Calculated properties

When hexagonal Sc3NiPt2Sn3 (P-62m, hexagonal) is calculated with r2SCAN, the G is 64.2 GPa, the tensile modulus is 165 GPa, the Poisson's ratio σ is 0.28, the volumetric mass density is 9.28 g/cc, the bulk modulus is 125 GPa and the universal anisotropy is 0.27.
When orthorhombic Pt5ZnGa2 (Cmmm, orthorhombic) is calculated with r2SCAN, the G is 77.8 GPa, the tensile modulus is 209 GPa, the Poisson's ratio σ is 0.34, the volumetric mass density is 16.7 g/cc, the bulk modulus is 218 GPa and the universal anisotropy is 0.37.
When tetragonal Zr8Pt3Ag (P4/mmm, tetragonal) is calculated with r2SCAN, the G is 54.5 GPa, the tensile modulus is 144 GPa, the Poisson's ratio σ is 0.32, the volumetric mass density is 9.69 g/cc, the bulk modulus is 133 GPa and the universal anisotropy is 0.58.
When rhombohedral In3SnO6 (R-3, rhombohedral) is calculated with r²SCAN+rVV10, the G is 36 GPa and the tensile modulus is 93 GPa.
We ran r2SCAN on wurtz-stannite Cu2CdSiS4 and found that its G is 30.7 GPa, its tensile modulus is 81.7 GPa, its Poisson's ratio σ is 0.33, its volumetric mass density is 4.30 g/cc, its bulk modulus is 80.0 GPa and its universal anisotropy is 0.24. In experiments on it, the density is 4.27 g/cm³ (orthorhombic, X-ray density).
We ran r2SCAN on CaNi2Si (R-3m) and found that its G is 41.4 GPa, its tensile modulus is 108 GPa, its Poisson's ratio σ is 0.30, its volumetric mass density is 4.58 g/cc, its bulk modulus is 85.4 GPa and its universal anisotropy is 2.6.
When Sc4PdAu2Ga (R-3m) is calculated with r2SCAN, the G is 40.0 GPa, the tensile modulus is 107 GPa, the Poisson's ratio σ is 0.34, the volumetric mass density is 8.24 g/cc, the bulk modulus is 109 GPa and the universal anisotropy is 0.70.
We ran r²SCAN+rVV10 on hexagonal ordered W0.75Mo0.25Te2 (P-6m2, hexagonal) and found that its G is 31.8 GPa, its tensile modulus is 75.5 GPa, its Poisson's ratio σ is 0.19, its volumetric mass density is 8.99 g/cc, its bulk modulus is 33.8 GPa and its universal anisotropy is 2.0.